Computed values

| Formula | Space group | System | Functional | Result |
|---|---|---|---|---|
| strontium ruthenium gallium arsenide (SrRu2GaAs) | I4mm | - | vdW-DF-cx | calculated Eg 0.00 eV |
| Y-Al compound Y2Al | Pnma | - | DFT (r2SCAN) | zz component of the Al electric-field-gradient tensor in its principal axis system -1.08 ×10²¹ V/m²; ηQ(Al) 0.63; abs(CQ) for Al 3.82 MHz; max. NQR freq. (Al) 1.07 MHz |
| scheelite-type barium molybdate | I41/a | oxygen vacancy (V_O) | hybrid DFT (HSE06) | (+2/0) level relative to the valence band maximum 3.59 eV; (+2/0) level's depth below the conduction band minimum 2.00 eV; (0/-1) level relative to the valence band maximum 5.48 eV; (0/-1) level's depth below the conduction band minimum 0.11 eV |
| ZrTe2I2 | C2/m | - | r2SCAN+rVV10 | VBM-referenced center of mass of the occupied I 5p partial DOS -2.45 eV |